Computed values

crystal, space group, method, net moment [μB/formula unit]
monoclinic Na4BaTe2, #11, r2SCAN+rVV10, 0.00
tetragonal AcZrTa5W3, #129, r2SCAN meta-GGA, 0.00